First-principles data

When Ag2SnWO6 [R3, no. 146] is calculated with DFT-HSE06, the volume of the conventional unit cell (hexagonal axes, 30 atoms) is 417.7 Å³ and the volume per atom is 13.92 Å³.
When TlMo3Se3 [P6_3/m, no. 176] is calculated with DFT-r2SCAN, the volume of the conventional unit cell (Z = 2) is 325.1 Å³.